Crystal & Symmetry & Method & Dimensionless electron–phonon coupling (EPC) strength λ & Percentage of the electron-phonon coupling constant λ from the three lowest branches [%] & Superconducting critical temperature T$_{c}$ [K] & Superconducting Tc from anisotropic theory [K] & Renormalized Sommerfeld coefficient γ$_{0}$(1 + λ$_{ep}$) [mJ/(K² mol of formula units)] & Density of states at the Fermi level for both spins [per eV per atom] \\
\hline
Ti$_{3}$SnC$_{2}$ MAX phase & P6$_{3}$/mmc, #194 & DFT (r2SCAN) & 0.25 & 9 & 0.00 & 0.00 & 6.3 & 0.36 \\